{"compound": "hexagonal TlKTe2", "space_group": "P-6m2", "system": "gap: own, wavelength: 2000, thickness: 500", "method": "r2SCAN+rVV10 with independent particles and r2SCAN+rVV10's gap, at 2000 nm", "index of refraction at 2000 nm": 2.77, "Δn(2000 nm)": 0.787}